Computed values

Calculations on Ni2Al (Pnma) with PBEsol yield a cell volume (Z = 4) of 134.3 Å³.

With AM05, we obtain for Cu7Al (Fm-3m) a unit-cell volume (32 atoms) of 374.4 Å³.

With r2SCAN, we obtain for Au1 Pd1 (I4/mmm, No. 139) a cell volume (Z = 8) of 259.9 Å³.

Calculations on In4 N3 P1 (P-43m, No. 215) with PET-OMat-S (machine-learned potential) yield a conventional cell volume of 147.1 Å³, a number of formula units Z of 1 and a volume per atom of 18.39 Å³.

Calculations on phosphorus trioxide (P2O3) (R3m, No. 160) with HSE06+D3 yield a conventional cell volume (hexagonal axes) of 257.2 Å³ and a number of formula units Z of 3.

With r2SCAN+rVV10, we obtain for Ir1 Se4 W1 (Cm, No. 8) a volume of the unit cell (Z = 2) of 259.2 Å³.

With r2SCAN+U, we obtain for RbMnF4 (P21/c) a conventional cell volume (24 atoms) of 367.9 Å³.

Calculations on Ba7 Ir4 (I-43m, No. 217) with r2SCAN yield a volume of the conventional unit cell (Z = 2) of 769.8 Å³ and a volume per atom of 34.99 Å³.

With r2SCAN, we obtain for ZrGe2O6 (P42/mnm) a volume of the conventional unit cell (18 atoms) of 188.8 Å³ and a volume per atom of 10.49 Å³.

With r2SCAN, we obtain for Al1 Pd4 Zn1 (Pnma, No. 62) a unit cell volume (Z = 4) of 346.1 Å³.

With PET-MAD-S 1.6 (machine-learned potential), we obtain for Cu1 S1 Se1 Tl1 (P-4, No. 81) a unit cell volume of 381.2 Å³ and a number of atoms in the cell of 16.

With rVV10, we obtain for Al1 Ga1 Se4 (P1, No. 1) a conventional cell volume of 158.8 Å³ and a number of formula units Z of 1.

Calculations on Ge1 Ir1 Pd1 (P4/nmm, No. 129) with LDA yield a conventional cell volume of 90.84 Å³, a number of formula units Z of 2 and a volume per atom of 15.14 Å³.

Calculations on sphalerite-type cadmium telluride with AM05 yield a unit cell volume of 277.3 Å³ and a number of atoms in the cell of 8.

Calculations on Ni2 S3 Tl1 (Cmcm, No. 63) with r2SCAN+rVV10 yield a unit cell volume of 459.6 Å³ and a number of formula units Z of 4.

With r2SCAN, we obtain for LiSi3N4 (Pbcn) a volume of the unit cell (64 atoms) of 668.8 Å³ and a volume per atom of 10.45 Å³.

Calculations on Al1 Ge1 (P21/c, No. 14) with r2SCAN yield a cell volume V of 168.4 Å³, a number of formula units Z of 4 and a volume per atom of 21.05 Å³.

With PET-MAD-S 1.6 (machine-learned potential), we obtain for Hg2 Mg1 Pb1 S4 (I-4, No. 82) a volume of the unit cell (Z = 2) of 437.5 Å³.

With r2SCAN, we obtain for Al2 N4 Sc1 Y1 (C2/m, No. 12) a cell volume (Z = 2) of 171.5 Å³ and a volume per atom of 10.72 Å³.

With PBEsol, we obtain for Hf2Ti3N5 (Immm) a unit cell volume of 204.0 Å³ and a number of formula units Z of 2.

Calculations on Ag1 Ga1 Te3 Zn1 (I-42d, No. 122) with r2SCAN yield a unit cell volume (Z = 8) of 1438 Å³.

Calculations on B36 Sb1 Sc17 (R-3m, No. 166) with r2SCAN yield a cell volume (hexagonal axes, 162 atoms) of 1639 Å³.

Calculations on yttrium nitrate (Y(NO3)3) (P21/c, No. 14) with r2SCAN yield a unit cell volume of 663.0 Å³ and a number of atoms in the cell of 52.

Calculations on TiNbSiGe (Pmmn) with PBE yield a unit cell volume (8 atoms) of 127.6 Å³.

Calculations on Ag2 Al1 Sr1 (R-3m, No. 166) with PET-MAD-S 1.6 (machine-learned potential) yield a unit cell volume (hexagonal axes) of 296.5 Å³, a number of formula units Z of 3 and a volume per atom of 24.71 Å³.

With PBEsol, we obtain for Nb6CN2 (P312) a unit cell volume (9 atoms) of 119.9 Å³.

With r2SCAN, we obtain for Ir1 Mo5 Ta6 (Immm, No. 71) a unit cell volume of 396.2 Å³ and a number of atoms in the cell of 24.

With r2SCAN, we obtain for Gd1 O1 P1 Zn1 (R-3m, No. 166) a cell volume (hexagonal axes) of 403.9 Å³, a number of atoms in the cell of 24 and a volume per atom of 16.83 Å³.

With r2SCAN+rVV10, we obtain for Mo2 Se1 Te7 W2 (Pm, No. 6) a unit cell volume of 306.2 Å³ and a number of formula units Z of 1.

Calculations on triclinic La2W2O9 with HSE06 yield a unit cell volume of 352.6 Å³ and a number of atoms in the cell of 26.

With r2SCAN+rVV10, we obtain for Ca(BF4)F (C2/c) a unit-cell volume (Z = 4) of 405.4 Å³.

Calculations on alpha-tin monosulfide (Pnma, No. 62) with MS2 yield a volume of the unit cell of 196.5 Å³ and a number of atoms in the cell of 8.